Calculated properties

Formula, Symmetry, Method, Result
TaVIr2O8, Immm, r2SCAN meta-GGA, lowest zone-center optical phonon frequency (negative if imaginary) 71.81 cm^-1
TiVPd2Si4, P4/mmm, r2SCAN meta-GGA, elastic constant C44 12.73 GPa; Poisson's ratio νH in the Hill approximation 0.461; aggregate compressional wave velocity VP 5.340 km s⁻¹; polycrystalline transverse sound velocity 1.442 km s⁻¹; elastic Debye temperature θD 205.1 K